DFT results

Task: estimate the r²SCAN result for MgAl3 [Pm-3m].
Answer: unit-cell volume (Z = 1) 69.08 Å³ and volume per atom 17.27 Å³